DFT results

orthorhombic NaCaTmS$_{3}$ (Imm2), temperature: 300; r2SCAN+rVV10; lattice contribution to the thermal conductivity at 300 K, maximized over direction (Boltzmann equation, r2SCAN functional): 9.27 W/m-K; Tr(κ$_{L}$)/3 of the isotopically pure material at 300 K (BTE, r2SCAN functional): 6.99 W/m-K; four-phonon contribution to the total scattering rate of heat-carrying phonons at 300 K (BTE, r2SCAN): 9.9 %; phonon mean-free-path at a normalised accumulated thermal conductivity of 0.5 at 300 K (Peierls–Boltzmann equation, r²SCAN): 51.1 nm; lattice thermal conductivity κ$_{a}$ at 300 K from r2SCAN BTE calculations: 7.28 W/m-K; lattice contribution to the thermal conductivity along b at 300 K (Boltzmann transport, r2SCAN meta-GGA): 9.27 W/m-K